Calculated properties

Compound; Space group; System; Method; Result
Mg2 P2 Zn1; P3m1; at T = 300 K; r²SCAN; "frequency below which heat is carried (50%) 67 cm-1; frequency below which heat is carried (90%) 179 cm-1"
Na2 O4 Pd3; Immm; at T = 300 K; r²SCAN; "frequency below which heat is carried (50%) 91 cm-1; frequency below which heat is carried (90%) 174 cm-1"
Ca1 F6 Mg1 Zn1; P-31c; at T = 300 K; r²SCAN; "frequency below which heat is carried (50%) 65 cm-1; frequency below which heat is carried (90%) 189 cm-1"
O6 Pd1 Sr1 Te1; P312; at T = 600 K; r²SCAN; "frequency below which heat is carried (50%) 78 cm-1; frequency below which heat is carried (90%) 250 cm-1"
Mg2 O1 S1; Pmmn; at T = 300 K; r²SCAN; "frequency below which heat is carried (50%) 129 cm-1; frequency below which heat is carried (90%) 383 cm-1"
Ag1 Al1 Cr4 Se8; F-43m; at T = 600 K; r²SCAN; "frequency below which heat is carried (50%) 29 cm-1; frequency below which heat is carried (90%) 95 cm-1"
barium squarate (BaC4O4); I4/mcm; at T = 600 K; r²SCAN; frequency below which heat is carried (50%) 46 cm-1
NaGaO2; R-3m; at 600 K; r²SCAN; "frequency below which heat is carried (50%) 122 cm-1; frequency below which heat is carried (90%) 283 cm-1"
La2 Mn1 N3; Immm; at T = 300 K; r²SCAN; "frequency below which heat is carried (50%) 88 cm-1; frequency below which heat is carried (90%) 277 cm-1"
B2 Ba1 O13 S3; Pnma; at T = 300 K; r²SCAN; frequency below which heat is carried (50%) 53 cm-1
ferroelectric potassium dihydrogen phosphate; -; at T = 300 K; r²SCAN; "frequency below which heat is carried (50%) 54 cm-1; frequency below which heat is carried (90%) 166 cm-1"
As3 Ba3 O1 Ta1; Pnma; at T = 600 K; r2SCAN+rVV10; "frequency below which heat is carried (50%) 31 cm-1; frequency below which heat is carried (90%) 73 cm-1"
iridarsenite (iridium diarsenide); -; at T = 600 K; r²SCAN; "frequency below which heat is carried (50%) 71 cm-1; frequency below which heat is carried (90%) 141 cm-1"
Hf1 Se1 Te1; C2/m; at T = 600 K; r2SCAN+rVV10; "frequency below which heat is carried (50%) 35 cm-1; frequency below which heat is carried (90%) 87 cm-1"
YbAlO3; Pnma; at 600 K; r²SCAN; "frequency below which heat is carried (50%) 71 cm-1; frequency below which heat is carried (90%) 393 cm-1"
Rb3 S3 Sb1; P213; at T = 300 K; r2SCAN+rVV10; "frequency below which heat is carried (50%) 22 cm-1; frequency below which heat is carried (90%) 42 cm-1"